[r²SCAN+D3(BJ)] bismuth diselenide (space group C2/m, #12), ε_biax = +1.5% in the (001) plane: cell parameter a = 16.99 angstrom, b-axis lattice constant = 4.224 angstrom, lattice parameter c = 12.07 angstrom, mass per unit volume = 7.163 g/cm³, mean nearest-neighbour distance = 2.606 angstrom, minimum first-shell distance around Se = 2.361 angstrom
[DFT (r2SCAN)] Ni9Zr2Sb (space group P4/mmm, #123), 121Sb Mössbauer resonance: chemical isomer shift of antimony with respect to InSb = 3.14 mm/s, quadrupole coupling eQV_zz at the Sb site = -1.59 mm/s, Vzz(Sb) = 3.62 ×10²¹ V/m², EFG asymmetry parameter η at the Sb site = 0.00